Simulation summary

| Formula | Space group | Method | Remark | Energy of mixing from TiZrO4 and TiSnO4 in the I41/a structure [meV/atom] |
|---|---|---|---|---|
| tetragonal Ti2ZrSnO8 | I-4 | rigid-ion Morse (force field) | doubtful: the cell and its end members may not have kept one structure | 14.60 |